CsInTe2 in I-42d | r2SCAN | net moment: 0.00 μB/formula unit